Gd$_{8}$W$_{7}$Mo$_{5}$O$_{48}$ (P1) / HSE06, on the structure from r2SCAN / ion-clamped dielectric constant 2.55
Na(H$_{3}$PO$_{4}$)(HSO$_{4}$) (P2$_{1}$) / r2SCAN and r2SCAN+rVV10 / ion-clamped dielectric constant 2.28 / ionic dielectric constant ε$_{ion}$ 2.75 / refractive index 1.51 / n$_{max}$ − n$_{min}$ 0.048 / below-bandgap Fresnel reflectance 0.041 / electronic polarizability volume 11.0 Å³ per formula unit
Na$_{2}$Mg$_{2}$Al(PO$_{4}$)$_{3}$ (Iba2) / r²SCAN / ion-clamped dielectric constant 2.68 / lowest optic-mode frequency ω$_{opt}$,min 66 cm^-1 / maximum zone-center phonon frequency with LO-TO splitting 1177 cm^-1 / Pekar factor 1/ε$_{∞}$ − 1/ε_0 0.290
scheelite-type AgTcO$_{4}$ / r²SCAN / ion-clamped dielectric constant 5.12 / frequency of the lowest-lying optic mode at the zone centre 69 cm^-1 / maximum zone-center phonon frequency with LO-TO splitting 916 cm^-1
Cu$_{2}$O (Fd$\bar{3}$m) / HSE06 / ion-clamped dielectric constant 2.72 / refractive index 1.65 / n$_{max}$ − n$_{min}$ 0.000 / below-bandgap Fresnel reflectance 0.060 / electronic polarizability volume 6.38 Å³ per formula unit [measured: Cu2O (cuprite): refractive index = 2.85 (single crystal, approximate); Cu2O (phase not stated): electronic permittivity = 6.46 (at 5 K or lower)]
barium monoferrite (BaFe$_{2}$S$_{4}$) / HSE06 / ion-clamped dielectric constant 6.32 / refractive index 2.51 / n$_{max}$ − n$_{min}$ 0.456 / below-bandgap Fresnel reflectance 0.186 / electronic polarizability volume 24.5 Å³ per formula unit
LaTaON$_{2}$ (Fmmm) / r²SCAN (remark: has imaginary modes) / ion-clamped dielectric constant 10.1 / refractive index 3.17 / n$_{max}$ − n$_{min}$ 0.651 / below-bandgap Fresnel reflectance 0.271 / electronic polarizability volume 11.8 Å³ per formula unit / maximum polar-mode LO frequency ω$_{LO}$ 748 cm^-1
Ga$_{3}$AlN$_{4}$ (Pm) / HSE06 / ion-clamped dielectric constant 4.86 / refractive index 2.20 / n$_{max}$ − n$_{min}$ 0.032 / below-bandgap Fresnel reflectance 0.141 / electronic polarizability volume 12.0 Å³ per formula unit
Ba$_{2}$ZnWO$_{6}$ (Fm$\bar{3}$m) / r²SCAN / ion-clamped dielectric constant 4.57 / ionic dielectric constant ε$_{ion}$ 27.4 / refractive index 2.14 / n$_{max}$ − n$_{min}$ 0.000 / below-bandgap Fresnel reflectance 0.131 / electronic polarizability volume 17.4 Å³ per formula unit
CdZnSeS (P3m1) / HSE06 / ion-clamped dielectric constant 5.64 / refractive index 2.37 / n$_{max}$ − n$_{min}$ 0.052 / below-bandgap Fresnel reflectance 0.166 / electronic polarizability volume 13.9 Å³ per formula unit
Li$_{2}$Sn(OH)$_{6}$ (P2$_{1}$/c) / r²SCAN / ion-clamped dielectric constant 2.63 / ionic dielectric constant ε$_{ion}$ 3.01 / refractive index 1.62 / n$_{max}$ − n$_{min}$ 0.024 / below-bandgap Fresnel reflectance 0.056 / electronic polarizability volume 10.7 Å³ per formula unit
LaPtSbO$_{6}$ (P312) / r²SCAN / ion-clamped dielectric constant 4.53 / ionic dielectric constant ε$_{ion}$ 8.72 / refractive index 2.13 / n$_{max}$ − n$_{min}$ 0.212 / below-bandgap Fresnel reflectance 0.130 / electronic polarizability volume 16.2 Å³ per formula unit
HfTa(AsO4)3 (R3c) / HSE06 / ion-clamped dielectric constant 2.89 / refractive index 1.70 / n$_{max}$ − n$_{min}$ 0.016 / below-bandgap Fresnel reflectance 0.067 / electronic polarizability volume 25.9 Å³ per formula unit
SbAsSe$_{3}$ (Pnma) / r2SCAN and r2SCAN+rVV10 / ion-clamped dielectric constant 18.0 / ionic dielectric constant ε$_{ion}$ 70.3 / refractive index 4.24 / n$_{max}$ − n$_{min}$ 1.061 / below-bandgap Fresnel reflectance 0.383 / electronic polarizability volume 26.2 Å³ per formula unit
Ag$_{4}$RhF$_{7}$ (F$\bar{4}$3m) / HSE06 / ion-clamped dielectric constant 2.86 / refractive index 1.69 / n$_{max}$ − n$_{min}$ 0.000 / below-bandgap Fresnel reflectance 0.066 / electronic polarizability volume 20.2 Å³ per formula unit
Ba$_{2}$BiFeO$_{5}$ (Cmc2$_{1}$) / r2SCAN+U and HSE06 (remark: has imaginary modes) / ion-clamped dielectric constant 4.29 / refractive index 2.07 / n$_{max}$ − n$_{min}$ 0.146 / below-bandgap Fresnel reflectance 0.122 / electronic polarizability volume 19.6 Å³ per formula unit / maximum polar-mode LO frequency ω$_{LO}$ 651 cm^-1
NaSrAs (P-62m) / r2SCAN and r2SCAN+rVV10 / ion-clamped dielectric constant 7.28 / ionic dielectric constant ε$_{ion}$ 8.11 / refractive index 2.70 / n$_{max}$ − n$_{min}$ 0.008 / below-bandgap Fresnel reflectance 0.211 / electronic polarizability volume 12.9 Å³ per formula unit
CaCO$_{3}$-IIIb (P$\bar{1}$) / r²SCAN / ion-clamped dielectric constant 2.73 / ionic dielectric constant ε$_{ion}$ 5.33 / refractive index 1.65 / n$_{max}$ − n$_{min}$ 0.182 / below-bandgap Fresnel reflectance 0.060 / electronic polarizability volume 5.09 Å³ per formula unit [measured: CaCO3 (R-3c): size of the birefringence = 0.172 (chalk pigment); CaCO3 (calcite): refractive index = 1.658 (at 589 nm, one index of a birefringent crystal); CaCO3 (calcite, R-3c): electronic permittivity = 2.683 (in the basal plane, extrapolated from visible refractive index, refractive index dispersion)]
Cu$_{2}$CoB$_{2}$O$_{6}$ (P2$_{1}$/c) / r2SCAN+U and HSE06 / ion-clamped dielectric constant 3.58 / ionic dielectric constant ε$_{ion}$ 3.52 / refractive index 1.89 / n$_{max}$ − n$_{min}$ 0.236 / below-bandgap Fresnel reflectance 0.095 / electronic polarizability volume 12.1 Å³ per formula unit
AgAl$_{3}$As$_{2}$Te$_{2}$ (P$\bar{4}$m2) / r2SCAN and r2SCAN+rVV10 / ion-clamped dielectric constant 8.00 / ionic dielectric constant ε$_{ion}$ 1.80 / refractive index 2.83 / n$_{max}$ − n$_{min}$ 0.072 / below-bandgap Fresnel reflectance 0.228 / electronic polarizability volume 35.1 Å³ per formula unit
K3SbTe3 (P213) / HSE06 / ion-clamped dielectric constant 4.70 / refractive index 2.17 / n$_{max}$ − n$_{min}$ 0.000 / below-bandgap Fresnel reflectance 0.136 / electronic polarizability volume 36.1 Å³ per formula unit
rhombohedral KIO3 (R3m) / revPBE+D3 / ion-clamped dielectric constant 3.71
KLi$_{3}$PbO$_{4}$ (P$\bar{1}$) / r²SCAN / ion-clamped dielectric constant 3.58 / ionic dielectric constant ε$_{ion}$ 6.13 / refractive index 1.89 / n$_{max}$ − n$_{min}$ 0.080 / below-bandgap Fresnel reflectance 0.095 / electronic polarizability volume 12.2 Å³ per formula unit
AlPS$_{4}$ (P222) / r2SCAN and r2SCAN+rVV10 / ion-clamped dielectric constant 3.81 / ionic dielectric constant ε$_{ion}$ 1.09 / refractive index 1.95 / n$_{max}$ − n$_{min}$ 0.095 / below-bandgap Fresnel reflectance 0.104 / electronic polarizability volume 17.5 Å³ per formula unit